Calculated properties

When KBrI6 (R-3m) is calculated with DD-RSH-CAM (remark: doubtful), the k at 589 nm is 0.000.
We ran PBEsol on tetragonal Cr2B (remark: doubtful: two programs disagree under PBEsol) and found that its k at 589 nm is 3.876.